First-principles data

At the r2SCAN level, ZrCoRhSn (F-43m) shows a cell volume of 263.5 Å³ and a number of formula units Z of 4.
According to r²SCAN+rVV10, (H3O)2MgZr2(SO4)6·2H2O (P1) has a cell volume of 530.2 Å³, a number of atoms in the cell of 47 and a volume per atom of 11.28 Å³.
At the GFN1-xTB (tight binding) level, InBGaAl2As5 (R3m) shows a cell volume (hexagonal axes) of 634.2 Å³ and a number of atoms in the cell of 30.
At the BLYP level, Cu2InAlO4 (P-3m1) shows a cell volume of 102.6 Å³, a number of atoms in the cell of 8 and a volume per atom of 12.83 Å³.